DFT results

| formula | symmetry | system | theory | remark | specific surface energy [J/m^2] |
|---|---|---|---|---|---|
| Sr6Fe(CN2)2N3 | P21212 | (100) surface | r2SCAN | perhaps lowered by a distortion | 0.80 |
| Mn2Pd6Cu | P42/mnm | (110) surface | r2SCAN+rVV10 | - | 2.00 |
| ScAsO₃ | R3m | (12-32) surface plane | r2SCAN | - | 0.87 |
| Mg2AsN3 | Cmc21 | (110) surface | r2SCAN | - | 1.68 |
| Na₂MgSiS₄ | C2/c | (11-2) surface plane | r2SCAN+rVV10 | - | 0.43 |
| Ti₃N | R-3c | (11-23) surface plane, top layer a half layer of N, then 2 Ti | r2SCAN | - | 2.23 |
| CoPdAu2Sn4 | C2/m | (010) surface, 4.1 Å film | HSE06 | doubtful: it includes the strain energy of another functional's geometry | 0.89 |
| Sr₂Pd₂In₃ | C2/m | (001) surface plane, 20.9 Å thick film | rMS-RPBEl | doubtful: it includes the strain energy of another functional's geometry | 0.79 |